We ran DFT (r2SCAN) on ordered Ba$_{0.5}$Sr$_{0.5}$PbO$_{3}$ [#99] and found that its unit cell volume (10 atoms) is 155.9 Å³.

We ran DFT (LDA) on BaLi$_{2}$AgZn [#107] and found that its unit cell volume (10 atoms) is 224.4 Å³.

We ran r²SCANh on B-V$_{2}$O$_{5}$ [#15] and found that its unit cell volume (Z = 4) is 283.1 Å³ and its volume per atom is 10.11 Å³.

When NaBa$_{4}$Be$_{2}$Ti$_{2}$B$_{6}$O$_{18}$Cl$_{3}$ [#102] is calculated with DFT-PBEsol, the unit cell volume (Z = 2) is 1022 Å³ and the volume per atom is 14.19 Å³.